Simulation summary

Formula, Space group, System, Functional, Result, measured
tetragonal YOF, -, +3% shear strain between [110] and [001], r2SCAN, lowest ω_opt(Γ) (< 0 if imaginary) 132.5 1/cm; average ε∞ 3.206; n∞ (orientational average) 1.791, "unstrained YOF (tetragonal, P4/nmm): refractive index 1.728 (at 589 nm, middle principal value)"
Ca2MgAg3Al4, P-4m2, -, r2SCAN, 3d-projected local density of states at the Fermi level per eV per calcium atom 0.45; 4d-projected local density of states at the Fermi level per eV per silver atom 0.070; 3p-projected local density of states at the Fermi level per eV per aluminum atom 0.70, -